DFT results

crystal	symmetry	functional	result
AgMgPO4	P-1	DFT (r2SCAN)	me* at 14° from b 0.48 m_0; effective electron mass at 13° to the ab-plane normal 0.66 m_0; electron effective mass at 11° from the a axis 0.71 m_0
Mg₂In₂Se₄S	#164	r2SCAN+rVV10	electron effective mass in the ab plane 0.16 m_0; effective mass of electrons along the crystallographic c axis 0.19 m_0
Li₃TeS₃Br	#160	DFT (r2SCAN)	electron effective mass in the ab plane 0.44 m_0; effective mass of electrons along the crystallographic c axis 0.65 m_0
C₁₆H₁₃BrO₂	#4	r2SCAN+rVV10	electron effective mass along the b axis 1.6 m_0; electron effective mass along a direction 15° from [101̄] 34 m_0
Rb3Sc3NpS8	R-3m	r2SCAN+rVV10	electron effective mass in the ab plane 2.4 m_0
KSb2O4(PO4)	C2/c	DFT (r2SCAN)	electron effective mass along the b axis 0.42 m_0; effective electron mass at 14° to the ab-plane normal 0.50 m_0; electron effective mass at 14° from the a axis 0.69 m_0
ReOF₄	#15	r2SCAN+rVV10	electron effective mass along the b axis 3.0 m_0
lanthanum bismuth oxide (LaBiO₄)	#14	DFT (r2SCAN)	electron effective mass along the b axis 0.58 m_0; electron effective mass along a direction 15° from [101] 0.60 m_0; electron effective mass along a direction 15° from [101̄] 0.78 m_0
NaLiMnCl4	Imma	r2SCAN+U	electron effective mass along the b axis 1.0 m_0; effective electron mass in the a direction 13 m_0
SrCuInTe3	P21/m	r2SCAN+rVV10	electron effective mass along the b axis 0.24 m_0; electron effective mass at 14° from the a axis 0.52 m_0; effective electron mass at 14° to the ab-plane normal 1.5 m_0
cesium chloride (CsCl₃)	#62	r2SCAN+rVV10	effective electron mass in the a direction 18 m_0; effective mass of electrons along the crystallographic c axis 25 m_0
Hg(PF₆)Br	#1	r2SCAN+rVV10	effective electron mass in the a direction 0.20 m_0; conduction-band effective mass at 7° from the c axis 1.2 m_0; effective mass of electrons (7° from the normal to the a–c plane) 1.5 m_0
C₉H₁₀Cl₂CuN₂	#2	r2SCAN+rVV10	electron effective mass along a direction 19° from [011̄] 41 m_0
calcium aluminum phosphide (Ca₃AlP₃)	#64	DFT (r2SCAN)	electron effective mass along the b axis 0.55 m_0; effective mass of electrons along the crystallographic c axis 0.57 m_0; effective electron mass in the a direction 0.86 m_0
calcium iron oxide (CaFe₅O₇)	#11	r2SCAN+U	effective mass of electrons along the crystallographic c axis 0.99 m_0
Bi2Te2O7	C2/m	DFT (r2SCAN)	effective electron mass at 31° to the ab-plane normal 0.50 m_0; electron effective mass at 31° from the a axis 0.87 m_0; electron effective mass along the b axis 1.2 m_0